Calculated properties

Q: What does DFT-r2SCAN give for a dilute Sn solute in Mn2CoGe (Imm2) (remark: it replaces Ge)?
A: The dissolution energy at saturation is 0.39 eV and the solute relaxation volume is 8.4 Å³ per solute atom.

Task: estimate the HSE06 with spin–orbit coupling result for Bi2O2S (I4/mmm).
Answer: S (undoped, 900 K) -294 μV/K